| formula | system | functional | mean outward shift of the defect site's first shell of neighbours [Å] | largest shift of a host atom [Å] |
|---|---|---|---|---|
| zinc-blende HfC | neutral vacancy on the hafnium sublattice, 32-atom supercell | DFT (r2SCAN) | 0.327 | 0.327 |